Simulation summary

Hf3Ca4GeO12 (P-1) | r²SCAN | magnetic moment 0.00 μB per formula unit
ZnBiCs4Cl3 (P3m1) | r²SCAN+rVV10 | total magnetization per formula unit 0.00 μB
Ir3Pu5 (I4/mcm) | r²SCAN | magnetic moment 0.00 μB/formula unit
Cs2B3C13 (Cmmm) | r²SCAN | magnetic moment 0.00 μB/formula unit
RuRbO4 (Pnma) | r²SCAN (remark: the magnetic order is undecided) | total magnetic moment 0.00 μB per formula unit
RuVP (Pnma) | r²SCAN | total magnetization per formula unit 0.00 μB
V2BeO6 (I41/acd) | PBEsol | magnetic moment 0.00 μB per formula unit
Os3Ti4CrSr6K2O24 (R-3m) | r²SCAN+U | total spin moment 6.0 μB per formula unit
Pt2AuCd (R-3m) | PBE | magnetic moment 0.00 μB per formula unit
Cr2CdSe4 spinel | PBE | total spin moment 6.00 μB per formula unit
Li4NiH4 (P42/n) | r²SCAN | magnetic moment 0.00 μB per formula unit
NiCoFe10 (P-1) | MS-B86bl (remark: another spin order may be lower) | magnetic moment per formula unit 29.01 μB
BPH6 (R3) | r²SCAN+rVV10 | magnetic moment 0.00 μB/formula unit
Mn4V5C3 (I4/mmm) | r²SCAN | net magnetic moment 6.5 μB per formula unit
MnGdSb2O8 (P2) | PBEsol (remark: another spin order may be lower) | net moment per formula unit 11.00 μB
Cu2FeTi3(PO4)6 (P1) | r²SCAN+U | magnetic moment 4.00 μB/formula unit